At the Boltzmann equation in r²SCAN level, ZrMoC2 in R3m, no. 160 (temperature: 300) (remark: without scattering by electrons; metallic, and in good metals electrons carry most of the heat; the lattice part leaves out scattering by electrons, so may be too high) shows a κl,avg at T = 300 K (r²SCAN) of 64.0 W/(m·K), a lattice thermal conductivity along the least conductive direction at 300 K (BTE, r2SCAN) of 54.32 W/(m·K) and a max-to-min anisotropy ratio of the phonon thermal conductivity at 300 K from r²SCAN BTE calculations of 1.27.